Computed values

DFT (r2SCAN) gives an orthorhombic HfMoSi(110) slab [Pnma] a workfunction of 3.94 eV. DFT (r2SCAN) predicts that a hexagonal BaSiZn(10-12) slab [P63/mmc] (terminated by ZnSi over 2 Ba) has a change in distance of the outermost Si atoms from the slab midplane on relaxation of -0.28 Å and a change in distance of the outermost Zn atoms from the slab midplane on relaxation of -0.34 Å. DFT (r2SCAN) predicts that orthorhombic Ca3GaMg2 [Cmmm] has a product of resistivity and electron mean free path along the least favourable axis of 21.1 ×10⁻¹⁶ Ω m². r²SCAN + spin-orbit coupling gives holes in the valence band of cubic ordered Cd0.25Zn0.75Te [P-43m] a Seebeck coefficient α for a doping density of 1e+18/cm³ at 900 K of 618 μV K⁻¹, a Seebeck coefficient α for a doping density of 1e+19/cm³ at 900 K of 421 μV K⁻¹, a Seebeck coefficient α for a doping density of 1e+20/cm³ at 900 K of 231 μV K⁻¹ and a Seebeck coefficient α for a doping density of 1e+21/cm³ at 900 K of 91 μV K⁻¹. hybrid DFT (HSE06) gives monoclinic CsI2 [C2/m] a lowest q = 0 optical phonon frequency ν_opt (minus sign if imaginary) of 11.51 cm⁻¹. DFT (r2SCAN) gives orthorhombic La6Mg5Sn [Cmmm] an avg. Bader vol. (La) of 31.1 Å³, an avg. Bader vol. (Mg) of 29.2 Å³ and an avg. Bader vol. (Sn) of 43.6 Å³. r²SCAN+U predicts that monoclinic Cu4F2O6Se [C2] has a largest atom-resolved magnetic moment of 0.70 Bohr magnetons, a magnetisation μ_0M of 0.00 T and an energetic preference for ferromagnetism over the lowest-lying alternative ordering of -9 meV per magnetic atom. r²SCAN+U gives trigonal CsF6NpRb [P-31c] a site-projected magnetic moment of Np of 2.58 Bohr magnetons. DFT-PBEsol gives tetragonal Co4Ga3Ge [P4/mmm] (uniaxially strained by +1% along [110], zero transverse strain) a lowest q = 0 optical phonon frequency ν_opt (minus sign if imaginary) of 70.99 cm⁻¹. DFT (r2SCAN) predicts that triclinic Nb2Ta2Ti4W [P-1] has an elastic constant C11 of 218 GPa, an elastic constant C12 of 120 GPa, an elastic constant C13 of 131 GPa, an elastic constant C22 of 224 GPa, an elastic constant C23 of 124 GPa and an elastic constant C33 of 218 GPa. r²SCAN shifted to the HSE06 gap gives Li2SrSnS4 [I-42m] a n_∞ of 2.17, an ion-clamped dielectric constant of 4.72, a refractive index at a wavelength of 589 nm of 2.26, a Δn (long-wavelength limit) of 0.034, an optical birefringence at 589 nm of 0.042 and an Abbe no. of 18. DFT-PBEsol gives hexagonal LiPdSb [P63/mmc] a G-modulus of 17 GPa and a Young's modulus E of 49 GPa. r²SCAN+rVV10 predicts that a hexagonal NbB2(10-11)/rhombohedral Ga2O3(0001) stack has a shortest interatomic distance across the interface of 2.08 Å and an interface dipole of -0.46 eV. DFT (r2SCAN) gives tetragonal Ba5O21Tm8Zn4 [I4/m] (remark: 4f levels left out) a calculated direct band gap of 3.99 eV. r²SCAN+rVV10 gives orthorhombic AgTe5 [Cmcm] a N(E_F) of 0.53 per eV per atom. DFT (r2SCAN) predicts that amorphous Zr78Al13Ta9 (remark: a learned potential made the glass) has a density (d) of 6.897 g/cm3, a CN_avg of 12.263, a bond length averaged over all bonds of 3.138 Å and an E_form of 0.001 eV/atom.